Simulation summary

crystal & space group & case & method & remark & result \\
\hline
AlGeS & R$\bar{3}$m & conduction-band electrons & r²SCAN + SOC & The undoped crystal's own electrons and holes change the coefficient by 10 μV/K or more up to 10¹⁸ per cm³ at 600 K and up to 10¹⁹ at 900 K, and the second set's often at heavier doping and lower temperature too. Those values hang on the gap, and on giving electrons and holes the same relaxation time. r2SCAN usually makes a gap too narrow. HSE06 gives these bands a gap of 0.78 eV & highest power factor over relaxation time (with a coefficient of at least 100 microvolt per K, 600 K) 42 ×10¹⁰ W/(m K² s) \\
MgBeSi$_{2}$As$_{4}$ & I$\bar{4}$ & p-type carriers & r²SCAN + SOC & - & highest power factor over relaxation time (300 K) 11 ×10¹⁰ W/(m K² s); highest power factor over relaxation time (600 K) 41 ×10¹⁰ W/(m K² s); highest power factor over relaxation time (900 K) 72 ×10¹⁰ W/(m K² s) \\
Mg$_{3}$In$_{2}$Se$_{6}$ (magnesium indium selenide) & R3 & conduction-band electrons & r²SCAN + SOC & - & highest power factor over relaxation time (300 K) 1.8 ×10¹⁰ W/(m K² s); highest power factor over relaxation time (600 K) 4.9 ×10¹⁰ W/(m K² s); highest power factor over relaxation time (900 K) 8.6 ×10¹⁰ W/(m K² s) \\
MgCdSe2 & Pmc21 & holes & HSE06 + SOC & - & highest power factor over relaxation time (300 K) 7.1 ×10¹⁰ W/(m K² s); highest power factor over relaxation time (600 K) 19 ×10¹⁰ W/(m K² s); highest power factor over relaxation time (900 K) 33 ×10¹⁰ W/(m K² s) \\
In(TeO$_{3}$)Cl & P2$_{1}$/c & p-type carriers & HSE06 + SOC & - & highest power factor over relaxation time (300 K) 8.4 ×10¹⁰ W/(m K² s); highest power factor over relaxation time (600 K) 17 ×10¹⁰ W/(m K² s); highest power factor over relaxation time (900 K) 25 ×10¹⁰ W/(m K² s) \\
Pb2Se5 & P1 & holes & HSE06 + SOC & - & highest power factor over relaxation time (300 K) 13 ×10¹⁰ W/(m K² s); highest power factor over relaxation time (600 K) 32 ×10¹⁰ W/(m K² s); highest power factor over relaxation time (900 K) 49 ×10¹⁰ W/(m K² s) \\
AgAsO$_{3}$ & C2/m & conduction-band electrons & HSE06 + SOC & - & highest power factor over relaxation time (300 K) 2.3 ×10¹⁰ W/(m K² s); highest power factor over relaxation time (600 K) 6.3 ×10¹⁰ W/(m K² s); highest power factor over relaxation time (900 K) 11 ×10¹⁰ W/(m K² s) \\
AlAsS$_{3}$ & C2/m & conduction-band electrons & HSE06 + SOC & - & highest power factor over relaxation time (300 K) 19 ×10¹⁰ W/(m K² s); highest power factor over relaxation time (600 K) 44 ×10¹⁰ W/(m K² s); highest power factor over relaxation time (900 K) 68 ×10¹⁰ W/(m K² s) \\
scheelite calcium tungstate & - & conduction-band electrons & r²SCAN + SOC & - & highest power factor over relaxation time (300 K) 8.7 ×10¹⁰ W/(m K² s); highest power factor over relaxation time (600 K) 16 ×10¹⁰ W/(m K² s); highest power factor over relaxation time (900 K) 18 ×10¹⁰ W/(m K² s) \\
Y3GaO6 & Cmc21 & holes & r²SCAN + SOC & - & highest power factor over relaxation time (300 K) 12 ×10¹⁰ W/(m K² s); highest power factor over relaxation time (600 K) 18 ×10¹⁰ W/(m K² s); highest power factor over relaxation time (900 K) 23 ×10¹⁰ W/(m K² s) \\
pyrite-type SiN$_{2}$ & - & p-type carriers & r²SCAN + SOC & - & highest power factor over relaxation time (300 K) 36 ×10¹⁰ W/(m K² s); highest power factor over relaxation time (600 K) 78 ×10¹⁰ W/(m K² s); highest power factor over relaxation time (900 K) 120 ×10¹⁰ W/(m K² s) \\
Y$_{3}$ScO$_{6}$ (yttrium scandium oxide) & Ia$\bar{3}$ & p-type carriers & HSE06 + SOC & The holes are so heavy that they may hop rather than move in bands, which the calculation assumes & highest power factor over relaxation time (300 K) 14 ×10¹⁰ W/(m K² s); highest power factor over relaxation time (600 K) 16 ×10¹⁰ W/(m K² s); highest power factor over relaxation time (900 K) 17 ×10¹⁰ W/(m K² s) \\
GaAl$_{3}$Sb$_{4}$ (gallium aluminum antimonide) & P$\bar{4}$3m & conduction-band electrons & HSE06 + SOC & - & highest power factor over relaxation time (300 K) 2.9 ×10¹⁰ W/(m K² s); highest power factor over relaxation time (600 K) 14 ×10¹⁰ W/(m K² s); highest power factor over relaxation time (900 K) 36 ×10¹⁰ W/(m K² s) \\
BaSn(BO3)2 & R-3 & electrons & r²SCAN + SOC & - & highest power factor over relaxation time (300 K) 3.8 ×10¹⁰ W/(m K² s); highest power factor over relaxation time (600 K) 12 ×10¹⁰ W/(m K² s); highest power factor over relaxation time (900 K) 21 ×10¹⁰ W/(m K² s) \\
strontium gallate (SrGa$_{2}$O$_{4}$) & P2$_{1}$/c & conduction-band electrons & r²SCAN + SOC & - & highest power factor over relaxation time (300 K) 2.5 ×10¹⁰ W/(m K² s); highest power factor over relaxation time (600 K) 6.9 ×10¹⁰ W/(m K² s); highest power factor over relaxation time (900 K) 13 ×10¹⁰ W/(m K² s) \\
Ba6OSe3S2 & C2/m & holes & r²SCAN + SOC & - & highest power factor over relaxation time (300 K) 14 ×10¹⁰ W/(m K² s); highest power factor over relaxation time (600 K) 32 ×10¹⁰ W/(m K² s); highest power factor over relaxation time (900 K) 42 ×10¹⁰ W/(m K² s) \\
Mg$_{4}$Te$_{3}$Se & P$\bar{4}$m2 & conduction-band electrons & r²SCAN + SOC & - & highest power factor over relaxation time (300 K) 2.1 ×10¹⁰ W/(m K² s); highest power factor over relaxation time (600 K) 9.0 ×10¹⁰ W/(m K² s); highest power factor over relaxation time (900 K) 20 ×10¹⁰ W/(m K² s) \\
monoclinic nickel diphosphide & C2/c & p-type carriers & r²SCAN + SOC & The undoped crystal's own electrons and holes change the coefficient by 10 μV/K or more up to 10¹⁹ per cm³ at 600 K and up to 10²⁰ at 900 K, and the second set's often at heavier doping and lower temperature too. Those values, of which some even have their sign reversed, hang on the gap, and on giving electrons and holes the same relaxation time. r2SCAN usually makes a gap too narrow & highest power factor over relaxation time (300 K) 46 ×10¹⁰ W/(m K² s); highest power factor over relaxation time (600 K) 81 ×10¹⁰ W/(m K² s); highest power factor over relaxation time (900 K) 99 ×10¹⁰ W/(m K² s) \\
Y$_{2}$SnTe$_{4}$ (yttrium tin telluride) & C2/m & p-type carriers & HSE06 + SOC & - & highest power factor over relaxation time (300 K) 3.5 ×10¹⁰ W/(m K² s); highest power factor over relaxation time (600 K) 12 ×10¹⁰ W/(m K² s); highest power factor over relaxation time (900 K) 23 ×10¹⁰ W/(m K² s) \\
LaO(NO3) & Pcca & electrons & HSE06 + SOC & The electrons are so heavy that they may hop rather than move in bands, which the calculation assumes & highest power factor over relaxation time (300 K) 8.4 ×10¹⁰ W/(m K² s); highest power factor over relaxation time (600 K) 11 ×10¹⁰ W/(m K² s); highest power factor over relaxation time (900 K) 12 ×10¹⁰ W/(m K² s) \\
In4As3P & P-43m & holes & r²SCAN + SOC & The undoped crystal's own electrons and holes change the coefficient by 10 μV/K or more up to 10¹⁸ per cm³ at 600 K and up to 10¹⁹ at 900 K, and the second set's often at heavier doping and lower temperature too. Those values, of which some even have their sign reversed, hang on the gap, and on giving electrons and holes the same relaxation time. r2SCAN usually makes a gap too narrow. HSE06 gives these bands a gap of 0.57 eV & highest power factor over relaxation time (300 K) 8.8 ×10¹⁰ W/(m K² s); highest power factor over relaxation time (600 K) 31 ×10¹⁰ W/(m K² s); highest power factor over relaxation time (900 K) 62 ×10¹⁰ W/(m K² s) \\
C$_{5}$H$_{5}$N$_{2}$NaO$_{4}$ & P$\bar{1}$ & p-type carriers & r²SCAN + SOC & - & highest power factor over relaxation time (300 K) 4.3 ×10¹⁰ W/(m K² s); highest power factor over relaxation time (600 K) 7.4 ×10¹⁰ W/(m K² s); highest power factor over relaxation time (900 K) 9.7 ×10¹⁰ W/(m K² s) \\
LaPdScTe$_{3}$ (lanthanum palladium scandium telluride) & P2$_{1}$/m & p-type carriers & r²SCAN + SOC & The undoped crystal's own electrons and holes change the coefficient by 10 μV/K or more up to 10²⁰ per cm³ at 300 K, up to 10²⁰ at 600 K and up to 10²⁰ at 900 K, and the second set's often at heavier doping and lower temperature too. Those values, of which some even have their sign reversed, hang on the overlap, and on giving electrons and holes the same relaxation time. r2SCAN can close a real gap. HSE06 gives these bands no gap & highest power factor over relaxation time (300 K) 1.5 ×10¹⁰ W/(m K² s); highest power factor over relaxation time (600 K) 2.2 ×10¹⁰ W/(m K² s); highest power factor over relaxation time (900 K) 2.7 ×10¹⁰ W/(m K² s) \\
Ba$_{3}$LaScS$_{6}$ (barium lanthanum scandium sulfide) & R$\bar{3}$c & p-type carriers & r²SCAN + SOC & - & highest power factor over relaxation time (300 K) 9.6 ×10¹⁰ W/(m K² s); highest power factor over relaxation time (600 K) 15 ×10¹⁰ W/(m K² s); highest power factor over relaxation time (900 K) 19 ×10¹⁰ W/(m K² s) \\
periclase (magnesium oxide) & - & p-type carriers & r²SCAN + SOC & - & highest power factor over relaxation time (300 K) 21 ×10¹⁰ W/(m K² s); highest power factor over relaxation time (600 K) 52 ×10¹⁰ W/(m K² s); highest power factor over relaxation time (900 K) 80 ×10¹⁰ W/(m K² s) \\
Sr$_{3}$Sn$_{2}$O$_{7}$ (strontium tin oxide) & Cmcm & conduction-band electrons & r²SCAN + SOC & - & highest power factor over relaxation time (300 K) 2.8 ×10¹⁰ W/(m K² s); highest power factor over relaxation time (600 K) 7.7 ×10¹⁰ W/(m K² s); highest power factor over relaxation time (900 K) 13 ×10¹⁰ W/(m K² s) \\
CuGa$_{5}$S$_{8}$ (copper gallium sulfide) & P$\bar{4}$2m & conduction-band electrons & HSE06 + SOC & - & highest power factor over relaxation time (300 K) 4.5 ×10¹⁰ W/(m K² s); highest power factor over relaxation time (600 K) 15 ×10¹⁰ W/(m K² s); highest power factor over relaxation time (900 K) 31 ×10¹⁰ W/(m K² s) \\
zinc tin arsenide (ZnSnAs$_{2}$) & R3m & p-type carriers & r²SCAN + SOC & The undoped crystal's own electrons and holes change the coefficient by 10 μV/K or more up to 10¹⁹ per cm³ at 300 K, up to 10²⁰ at 600 K and up to 10²⁰ at 900 K, and the second set's often at heavier doping and lower temperature too. Those values, of which some even have their sign reversed, hang on the gap, and on giving electrons and holes the same relaxation time. r2SCAN usually makes a gap too narrow. HSE06 gives these bands a gap of 0.04 eV & highest power factor over relaxation time (300 K) 6.0 ×10¹⁰ W/(m K² s); highest power factor over relaxation time (600 K) 19 ×10¹⁰ W/(m K² s); highest power factor over relaxation time (900 K) 33 ×10¹⁰ W/(m K² s) \\
SnICl & Pnma & p-type carriers & r²SCAN + SOC & - & highest power factor over relaxation time (300 K) 22 ×10¹⁰ W/(m K² s); highest power factor over relaxation time (600 K) 37 ×10¹⁰ W/(m K² s); highest power factor over relaxation time (900 K) 44 ×10¹⁰ W/(m K² s) \\
NaCuO (sodium copper oxide) & I4/mmm & p-type carriers & r²SCAN + SOC & The holes are so heavy that they may hop rather than move in bands, which the calculation assumes & highest power factor over relaxation time (300 K) 12 ×10¹⁰ W/(m K² s); highest power factor over relaxation time (600 K) 18 ×10¹⁰ W/(m K² s); highest power factor over relaxation time (900 K) 20 ×10¹⁰ W/(m K² s) \\
rhombohedral lanthanum oxyfluoride & - & conduction-band electrons & HSE06 + SOC & - & highest power factor over relaxation time (300 K) 17 ×10¹⁰ W/(m K² s); highest power factor over relaxation time (600 K) 30 ×10¹⁰ W/(m K² s); highest power factor over relaxation time (900 K) 38 ×10¹⁰ W/(m K² s) \\
Ba$_{3}$Bi$_{2}$TeO$_{9}$ & P$\bar{3}$c1 & conduction-band electrons & r²SCAN + SOC & - & highest power factor over relaxation time (300 K) 2.9 ×10¹⁰ W/(m K² s); highest power factor over relaxation time (600 K) 7.2 ×10¹⁰ W/(m K² s); highest power factor over relaxation time (900 K) 12 ×10¹⁰ W/(m K² s) \\